Sr2Pd2Zn (space group Immm) was studied in r2SCAN, where its imaginary part of the interband dielectric function at 0.5 eV equals 27, its imaginary part of the interband dielectric function at 0.75 eV equals 29, its imaginary part of the interband dielectric function at 1 eV equals 27, its imaginary part of the interband dielectric function at 1.25 eV equals 19, its imaginary part of the interband dielectric function at 1.5 eV equals 12 and its imaginary part of the interband dielectric function at 2 eV equals 8.4. Within r2SCAN, Pd4Cu3Sb2 (space group C2/m, No. 12) is found to have an imaginary part of the interband dielectric function at 3 eV of 9.5 and an imaginary part of the interband dielectric function at 5 eV of 6.8. Sc2HfS4 (space group Cmmm, No. 65) was studied in r2SCAN, where its imaginary part of the interband dielectric function at 0.5 eV equals 7.0, its imaginary part of the interband dielectric function at 0.75 eV equals 2.5, its imaginary part of the interband dielectric function at 1 eV equals 5.2, its imaginary part of the interband dielectric function at 1.25 eV equals 5.9, its imaginary part of the interband dielectric function at 1.5 eV equals 3.9 and its imaginary part of the interband dielectric function at 2 eV equals 1.6. Mg4Pd5Al (space group P4/mmm) was studied in r2SCAN, where its imaginary part of the interband dielectric function at 0.5 eV equals 81, its imaginary part of the interband dielectric function at 0.75 eV equals 33, its imaginary part of the interband dielectric function at 1 eV equals 20, its imaginary part of the interband dielectric function at 1.25 eV equals 11, its imaginary part of the interband dielectric function at 1.5 eV equals 8.2 and its imaginary part of the interband dielectric function at 2 eV equals 7.0.